Compound, Symmetry, Theory, Result
Y2AgZn16, "R3m, #160", r2SCAN, plasma frequency 3.83 eV; square root of the mean-square Fermi velocity 5.66 ×10⁵ m/s; electrical resistivity times electron MFP 20.8 ×10⁻¹⁶ Ω m²; lowest Drude plasma frequency 3.80 eV; largest intraband plasma frequency 3.84 eV; ρ × λ (best axis) 20.0 ×10⁻¹⁶ Ω m²
BaRhIrB2, I-4m2, r2SCAN, plasma frequency 2.74 eV; square root of the mean-square Fermi velocity 4.76 ×10⁵ m/s; electrical resistivity times electron MFP 33.7 ×10⁻¹⁶ Ω m²; lowest Drude plasma frequency 2.25 eV; largest intraband plasma frequency 2.95 eV; ρ × λ (best axis) 28.9 ×10⁻¹⁶ Ω m²
La2Rh2Al3, "C2/m, #12", r2SCAN, plasma frequency 3.64 eV; square root of the mean-square Fermi velocity 4.25 ×10⁵ m/s; electrical resistivity times electron MFP 17.4 ×10⁻¹⁶ Ω m²; lowest Drude plasma frequency 2.88 eV; largest intraband plasma frequency 4.47 eV; ρ × λ (best axis) 12.1 ×10⁻¹⁶ Ω m²
NbGe, "P213, #198", r2SCAN, plasma frequency 3.96 eV; square root of the mean-square Fermi velocity 5.32 ×10⁵ m/s; electrical resistivity times electron MFP 17.1 ×10⁻¹⁶ Ω m²
FeCu3, "P-6m2, #187", r2SCAN, plasma frequency 7.09 eV; square root of the mean-square Fermi velocity 7.34 ×10⁵ m/s; electrical resistivity times electron MFP 8.35 ×10⁻¹⁶ Ω m²; lowest Drude plasma frequency 6.66 eV; largest intraband plasma frequency 7.30 eV; ρ × λ (best axis) 7.55 ×10⁻¹⁶ Ω m²
MgPd6Zn5, "Cmmm, #65", r2SCAN, plasma frequency 6.79 eV; square root of the mean-square Fermi velocity 10.9 ×10⁵ m/s; electrical resistivity times electron MFP 12.2 ×10⁻¹⁶ Ω m²; lowest Drude plasma frequency 5.75 eV; largest intraband plasma frequency 8.44 eV; ρ × λ (best axis) 8.09 ×10⁻¹⁶ Ω m²
Mg2Ni12P7, "P-3, #147", r2SCAN, plasma frequency 2.96 eV; square root of the mean-square Fermi velocity 2.38 ×10⁵ m/s; electrical resistivity times electron MFP 14.7 ×10⁻¹⁶ Ω m²; lowest Drude plasma frequency 2.79 eV; largest intraband plasma frequency 3.27 eV; ρ × λ (best axis) 12.7 ×10⁻¹⁶ Ω m²
Ti2RhAu, "P4/mmm, #123", r2SCAN, plasma frequency 4.77 eV; square root of the mean-square Fermi velocity 4.46 ×10⁵ m/s; electrical resistivity times electron MFP 10.1 ×10⁻¹⁶ Ω m²; lowest Drude plasma frequency 4.40 eV; largest intraband plasma frequency 5.44 eV; ρ × λ (best axis) 8.42 ×10⁻¹⁶ Ω m²
Ba12Pt5P, C2/m, r²SCAN+rVV10, plasma frequency 1.53 eV; square root of the mean-square Fermi velocity 2.57 ×10⁵ m/s; electrical resistivity times electron MFP 59.3 ×10⁻¹⁶ Ω m²; lowest Drude plasma frequency 1.29 eV; largest intraband plasma frequency 1.64 eV; ρ × λ (best axis) 53.7 ×10⁻¹⁶ Ω m²
Y2AuZn3, "Fmmm, #69", r2SCAN, plasma frequency 4.56 eV; square root of the mean-square Fermi velocity 5.15 ×10⁵ m/s; electrical resistivity times electron MFP 13.4 ×10⁻¹⁶ Ω m²; lowest Drude plasma frequency 4.22 eV; largest intraband plasma frequency 5.07 eV; ρ × λ (best axis) 9.94 ×10⁻¹⁶ Ω m²
Ir6ZnGa5, "Immm, #71", r2SCAN, plasma frequency 5.03 eV; square root of the mean-square Fermi velocity 9.82 ×10⁵ m/s; electrical resistivity times electron MFP 21.4 ×10⁻¹⁶ Ω m²; lowest Drude plasma frequency 4.97 eV; largest intraband plasma frequency 5.10 eV; ρ × λ (best axis) 21.1 ×10⁻¹⁶ Ω m²
BaCaSn3, "Cmce, #64", r2SCAN, plasma frequency 0.54 eV; square root of the mean-square Fermi velocity 1.92 ×10⁵ m/s; electrical resistivity times electron MFP 360 ×10⁻¹⁶ Ω m²; lowest Drude plasma frequency 0.34 eV; largest intraband plasma frequency 0.71 eV; ρ × λ (best axis) 223 ×10⁻¹⁶ Ω m²
TmZnSn2, "P4/nmm, #129", r2SCAN, plasma frequency 5.44 eV; square root of the mean-square Fermi velocity 8.38 ×10⁵ m/s; electrical resistivity times electron MFP 14.8 ×10⁻¹⁶ Ω m²; lowest Drude plasma frequency 4.22 eV; largest intraband plasma frequency 5.96 eV; ρ × λ (best axis) 12.8 ×10⁻¹⁶ Ω m²
Hf3WAl8, R3m, r2SCAN, plasma frequency 3.39 eV; square root of the mean-square Fermi velocity 4.48 ×10⁵ m/s; electrical resistivity times electron MFP 20.6 ×10⁻¹⁶ Ω m²; lowest Drude plasma frequency 3.32 eV; largest intraband plasma frequency 3.53 eV; ρ × λ (best axis) 19.6 ×10⁻¹⁶ Ω m²
Ni14RhZn, "Amm2, #38", r2SCAN, plasma frequency 4.88 eV; square root of the mean-square Fermi velocity 2.94 ×10⁵ m/s; electrical resistivity times electron MFP 8.37 ×10⁻¹⁶ Ω m²; lowest Drude plasma frequency 4.54 eV; largest intraband plasma frequency 5.10 eV; ρ × λ (best axis) 7.60 ×10⁻¹⁶ Ω m²
MoNi14Rh, "Amm2, #38", r2SCAN, plasma frequency 3.30 eV; square root of the mean-square Fermi velocity 2.00 ×10⁵ m/s; electrical resistivity times electron MFP 10.8 ×10⁻¹⁶ Ω m²; lowest Drude plasma frequency 2.37 eV; largest intraband plasma frequency 3.73 eV; ρ × λ (best axis) 8.12 ×10⁻¹⁶ Ω m²